First-principles data

Calculations on Li4Hg3Bi (I4/mmm) with r²SCAN yield an average Bader volume of Li of 3.8 Å³, an average Bader volume of Hg of 33.9 Å³ and an average Bader volume of Bi of 41.0 Å³. Calculations on trigonal ZrTeSe (P3m1, #156) with r2SCAN+rVV10 yield an optical absorption per unit volume of a small spherical particle in water between 400 and 700 nm of 18 μm²/μm³ and an optical absorption per unit volume of a small spherical particle in water between 700 and 1350 nm of 2.6 μm²/μm³. With r²SCAN, we obtain for monoclinic Na$_{3}$Tl$_{3}$OsO$_{8}$ (C2/m, #12) a magnetic moment per atom of 0.00 μB per atom. Calculations on a F dopant on a S site (F$_\text{S}$) in tetragonal Tb$_{2}$Ti$_{2}$O$_{5}$S$_{2}$ (I4/mmm, #139) with r2SCAN with HSE06 band edges (remark: further charges may be stable; 4f levels left out) yield an E$_{CBM}$ - E(+1/0) of 0.01 eV. Calculations on tetragonal Sr$_{2}$InGa$_{7}$ (P-4m2, #115) with r²SCAN yield an imaginary part of the dielectric constant due to interband transitions at 3 eV of 20 and an imaginary part of the dielectric constant due to interband transitions at 5 eV of 4.8. Calculations on tetragonal NiZnC$_{4}$N$_{4}$ (P4$_{2}$/mcm, #132) (under an applied pressure of 3 GPa) with HSE06+BSE yield a spectral position of the lowest-energy bright exciton of 2.885 eV. Calculations on InAl2CrS6 (C2/c) (at 300 K) with r²SCAN yield a lattice thermal conductivity along the a axis of 3.7 W/m-K, a lattice thermal conductivity along the b axis of 4.2 W/m-K and a lattice thermal conductivity κ$_{l}$ in the c direction of 5.2 W/m-K. With r2SCAN + spin-orbit coupling, we obtain for p-type carriers in monoclinic BaSb$_{3}$ (C2/m, #12) (remark: The undoped crystal's own electrons and holes change the coefficient by 10 μV/K or more up to 10²⁰ per cm³ at 300 K, up to 10²⁰ at 600 K and up to 10²¹ at 900 K, and the second set's often at heavier doping and lower temperature too. Those values, of which some even have their sign reversed, hang on the overlap, and on giving electrons and holes the same relaxation time. r2SCAN can close a real gap. HSE06 gives these bands no gap) a Seebeck coefficient S at T = 300 K and doping concentration 1e+18 cm⁻³ of 2 uV/K, a Seebeck coefficient S at T = 300 K and doping concentration 1e+19 cm⁻³ of 2 uV/K, a Seebeck coefficient S at T = 300 K and doping concentration 1e+20 cm⁻³ of 3 uV/K and a Seebeck coefficient S at T = 300 K and doping concentration 1e+21 cm⁻³ of 3 uV/K. With MVS, we obtain for triclinic Cr$_{2}$Ir$_{2}$CoNi (P-1, #2) ((2,2) superlattice) a density of states within about 0.4 eV of the Fermi energy of 0.934 states/eV per atom. With r²SCAN, we obtain for orthorhombic Na$_{2}$Ba$_{4}$Ru$_{2}$O$_{11}$ (Amm2, #38) a magnetic moment per atom of 0.00 μB per atom. With PBEsol, we obtain for RbAlO2 (I-42d) a total (electronic + ionic) dielectric constant of 9.7. With PBEsol, we obtain for Ca3Ag2Zn (Cmmm) a softest optical mode frequency at q = 0 (negative if unstable) of 36.16 1/cm, an electron-phonon mass enhancement parameter λ of 0.401 and an electron mean free path at 300 K of 7.277 nm. Calculations on the (31-1) face of monoclinic Sr$_{4}$SeS$_{3}$ (C2/m, #12) (terminated by Sr$_{4}$SeS$_{3}$ over Sr$_{4}$SeS$_{3}$, from the bulk band edges) with HSE06 yield a surface electron affinity (EA) of 1.82 eV. With r2SCAN with HSE06 band edges, we obtain for an Al-on-Ti antisite (Al$_\text{Ti}$) in rhombohedral MgAl$_{2}$TiO$_{6}$ (R3, #146) (at the chemical potential limit most favorable to the defect) an energy of formation for net charge +2 with the electron chemical potential at the VBM of 0.99 eV and an energy of formation for net charge -1 with the electron chemical potential at the VBM of 2.84 eV. In the lab, unstrained ScAl2 (C15 (Cu2Mg type), Fd-3m) shows a band gap of 0 eV (a metal, no gap). Calculations on cubic ScAl$_{2}$ (Fd-3m, #227) (cell parameters taken from TmAl$_{2}$) with rSCAN yield a computed band gap of 0.00 eV. With r2SCAN+rVV10, we obtain for triclinic C$_{12}$H$_{20}$N$_{4}$O$_{2}$ (P-1, #2) a number of electrons in occupied 2p states per N atom of 3.4 and an occupied N 2p band center relative to the valence band maximum of -5.17 eV. With r2SCAN+rVV10, we obtain for Rb2NpI4Br2 (C2/m) a Np local moment of 3.01 Bohr magnetons, an I local moment of -0.04 Bohr magnetons and a Br local moment of -0.03 Bohr magnetons. With r²SCAN, we obtain for trigonal Ti$_{3}$TaAl$_{2}$C$_{2}$ (P3m1, #156) a Ti–C nearest-neighbor distance of 2.10 angstrom, a Ta–C nearest-neighbor distance of 2.18 angstrom and a Ti–Al nearest-neighbor distance of 2.86 angstrom. With PBEsol+SOC, we obtain for triclinic C$_{8}$H$_{12}$Cl$_{4}$N$_{4}$O$_{2}$V$_{2}$ (P-1, #2) a magnetic moment per atom of 0.06 μB per atom. With r2SCAN+rVV10 with HSE06 band edges, we obtain for a Mg-on-Ga antisite (Mg$_\text{Ga}$) in tetragonal MgGa$_{2}$SnAs$_{4}$ (I-42m, #121) an E(0/-1) - E$_{VBM}$ of 0.03 eV and an E$_{CBM}$ - E(0/-1) of 1.14 eV. With r²SCAN, we obtain for orthorhombic Cu$_{7}$Zn$_{2}$Al (Amm2, #38) a crystal density of 8.32 g/cm^3, a decomposition energy ΔE$_{d}$ (compound minus competing phases) of 1 meV atom⁻¹, a cohesive energy (E$_{coh}$) of 3.51 eV per atom and a D(E$_{F}$) of 0.27 per eV per atom. With r2SCAN+rVV10, we obtain for GaZr2Te4 (C2/m) a Ga-4s N(E$_{F}$) per eV per Ga atom of 0.046, a Ga-4p N(E$_{F}$) per eV per Ga atom of 0.16, a Zr-4d N(E$_{F}$) per eV per Zr atom of 0.97, a Te-5s N(E$_{F}$) per eV per Te atom of 0.006 and a Te-5p N(E$_{F}$) per eV per Te atom of 0.11. Calculations on trigonal AcNiPuO$_{6}$ (P312, #149) with r2SCAN+U yield an E(VB) − E(VB−1) in the spin channel of the valence-band maximum of 0.12 eV. With a learned potential, quasi-harmonic to first order, on a structure that the potential relaxed and DFT didn't, we obtain for CoTi2O5 (Cmcm) a thermal expansion coefficient along the c axis at 300 K from a machine-learned potential of 7.4 ×10⁻⁶ K⁻¹.